First-principles data

Within r2SCAN+rVV10, Cs3Mg2CdCl9 (P-3m1) is found to have a hole effective mass in the ab plane of 2.0 m₀ and a m*h,∥c of 2.1 m₀.
trigonal GePb₁₀Sn (P3m1) was studied in DFT-r2SCAN, where its mean atomic volume equals 39.7 Å3/atom.
monoclinic Cs₂F₇Pa (C2/c) was studied in DFT-r2SCAN, where its magnetic moment equals 0.00 μB per atom.
Within DFT-r2SCAN, tetragonal HfRu₂Sb (P4/mmm) is found to have an absolute value of the nuclear quadrupole coupling constant of hafnium of 1297 MHz, a max. NQR freq. (Hf) of 278 MHz, a principal EFG component Vzz at the Sb site of 1.92 ×10²¹ V/m², a Sb quadrupolar asymmetry parameter ηQ of 0.00, an absolute value of the nuclear quadrupole coupling constant of antimony of 25.2 MHz and a max. NQR freq. (Sb) of 7.56 MHz.
monoclinic ClHg₂O (P2/c) was studied in r2SCAN+rVV10, where its heat of formation equals -0.46 eV/atom.
orthorhombic C₂Mn₂Y (Fddd) was studied in DFT-r2SCAN, where its mean local plus induced spin moment per Mn atom equals 1.94 μB.
Within DFT-r2SCAN, orthorhombic CuIn₂Pd₅ (Pbam) is found to have a density of electronic states at εF of 0.29 per eV per atom.
the (10-11) rhombohedral MgO₆PtSr₃ surface (R-3c) (outermost layer Sr, subsurface O, from the bulk band edges) was studied in DFT-r2SCAN, where its VBM depth below vacuum equals 3.99 eV.
tetragonal BiMoNaO₈W (I-4) was studied in DFT-r2SCAN, where its density-of-states mass of conduction electrons equals 4.8 m₀, its effective density of states in the conduction band at 300 K equals 2.6e+20 cm⁻³, its energy separation to the next conduction band equals 0.31 eV, its effective mass of holes equals 1.7 m₀, its mh* (DOS) equals 3.6 m₀ and its valence band effective density of states Nv at 300 K equals 1.7e+20 cm⁻³.
orthorhombic Co₅Fe₆Si (Imm2) was studied in DFT-r2SCAN, where its bulk elastic modulus equals 213 GPa.
A Si_C center in orthorhombic BaCINO (Pnma) (1 in 8) was studied in DFT-HSE06, where its lattice parameter along the a axis equals 8.733 Å, its lattice constant b equals 4.646 Å, its c-axis lattice parameter equals 12.09 Å, its average distance from the dopant site to its 2 nearest neighbors equals 1.582 Å and its relative change in mean atomic volume equals 1.662 %.
Within r2SCAN+rVV10, amorphous Al83Sc17 oxynitride with 18% N (remark: a learned potential made the glass) is found to have a dens. of 3.217 g cm⁻³, a Young's modulus of 161.472 GPa, a cation coordination number (mean) of 4.627, an average nearest-neighbor bond length of 1.887 Å and an E_form of -2.941 eV/atom.
Within r2SCAN+rVV10, triclinic KS₃Sn (P-1) is found to have a hole eff. mass (2° from [111]) of 0.85 m₀, a hole eff. mass (13° from [01−1]) of 6.3 m₀ and a hole eff. mass (16° from a) of 14 m₀.
La4MgTe7 (Cm) was studied in r2SCAN+rVV10, where its C46 equals 1.7 GPa.
Within r2SCAN with HSE06 band edges, a Sc_In center in trigonal In₄O₉Sc₂ (P-3c1) (site 4d at 1/3 2/3 0.31, in the growth that favours it most) is found to have a ΔHf (EF = E_VBM + Eg/2) of -0.06 eV.
Within r2SCAN+rVV10, orthorhombic LuCmTe₃ (Cmcm) is found to have a m*h,∥c of 0.21 m₀, an effective hole mass parallel to b of 0.79 m₀ and an effective hole mass parallel to a of 1.1 m₀.